DFT results

- monoclinic Sr2InNbO6 (space group C2/m): r²SCAN unit-cell volume (20 atoms) 269.0 Å³
- tetragonal CaRu2B2 (space group I4/mmm): PBEsol unit cell volume (Z = 2) 151.7 Å³
- cubic FeAlF6 (space group Fm-3m): r2SCAN+U unit cell volume 415.4 Å³, number of atoms in the cell 32
- monoclinic BiSbSe2Te (space group P21/m): r2SCAN+rVV10 volume of the unit cell 301.1 Å³, number of atoms in the cell 10
- Mg2Zn2SSe2Te (space group Amm2): MACE-MPA-0 (machine-learned potential) cell volume V 417.1 Å³, number of formula units Z 2
- orthorhombic LiInTe2 (space group Pna21): r2SCAN+rVV10 unit cell volume 524.5 Å³, number of atoms in the cell 16
- rhombohedral Mn3WO6 (space group R-3): r2SCANh unit cell volume (hexagonal axes) 705.0 Å³, number of formula units Z 6, volume per atom 11.75 Å³
- monoclinic Y2Zr4C3N3 (space group P21/m): r²SCAN cell volume V 321.8 Å³, number of formula units Z 2
- monoclinic NaCd2ScSe3S (space group Cm): PBEsol cell volume V (16 atoms) 446.6 Å³
- orthorhombic ordered RhCd0.5Hg1.5 (space group Cmmm): SOGGA11 unit cell volume 222.7 Å³, number of atoms in the cell 12
- triclinic Ni6Cu2Sn4BiSb (space group P1): PET-OMat-S (machine-learned potential) volume of the unit cell 243.1 Å³, number of atoms in the cell 14, volume per atom 17.37 Å³
- tetragonal SnTi3Se8 (space group P-4): GFN1-xTB (tight binding) (remark: doubtful: it relaxed to a cell whose proportions differ from the given one's by over 8%) volume of the conventional unit cell (Z = 1) 293.8 Å³, volume per atom 24.48 Å³
- orthorhombic MgAgO2 (space group Cmmm): r²SCAN unit-cell volume 188.3 Å³, number of formula units Z 4, volume per atom 11.77 Å³
- hexagonal V4ZnC2As (space group P-6m2): PBEsol unit cell volume 92.77 Å³, number of atoms in the cell 8
- trigonal Au3Ag4Cu2In3 (space group P3m1): PET-MAD-S 1.6 (machine-learned potential) unit cell volume (12 atoms) 215.6 Å³
- SrPdZn6 (space group P4/mmm): r²SCAN volume of the unit cell 150.7 Å³, number of atoms in the cell 8